Computed values

FeRuCo<sub>16</sub> (space group C2/m) by DFT-HSE06 (remark: doubtful: it includes the strain energy of another functional's geometry) => enthalpy of formation -0.1 eV/atom
SrCd<sub>5</sub>Bi<sub>4</sub> (space group P-3m1) by SOGGA => density of states within about 0.2 eV of the Fermi energy 0.274 states/eV per atom
Na3SiH7 (space group P4/mbm) by DFT-PBEsol => V/N 10 Å³ per atom
BiMgRh<sub>2</sub>O<sub>6</sub> (space group R3) by DFT-r2SCAN => saturation magnetisation μ_0M_s 0.061 T, degree of spin polarisation at the Fermi energy 28 %
C<sub>3</sub>H<sub>4</sub>N<sub>4</sub> (space group P2<sub>1</sub>/c) by r2SCAN+rVV10 => electron effective mass m* 4.80 m0
BaSb<sub>2</sub>Se<sub>4</sub> (space group P2<sub>1</sub>/c) by r2SCAN+rVV10 => average Bader volume of Ba 27.4 Å3, average Bader volume of Sb 24.3 Å3, average Bader volume of Se 32.7 Å3
FeAuNi (space group I4mm) by PET-OMat-S (machine-learned potential) (remark: without LO-TO splitting) => highest phonon wavenumber at q = 0 (without LO–TO splitting) 245 cm⁻¹
alpha-AgAlO<sub>2</sub> by a thermal average over PBEsol's bands (fitted to HSE06's) => electron conductivity effective mass (HSE06) 0.538 m0